Within r²SCAN, MgSrBaH₆ [P3m1, No. 156] is found to have a cell volume V (9 atoms) of 118.1 Å³ and a volume per atom of 13.12 Å³.

Cu₂BeGeS₄ [I4̄, No. 82] was studied in HSE06, where its cell volume V (Z = 2) equals 276.6 Å³.